Simulation summary

With RPA, on RPBE's structures, we obtain for the (0 0 1) face of orthorhombic Y3Ni3Si (Cmcm) (sites: 2) a CO adsorption energy (RPA) of -2.48 eV.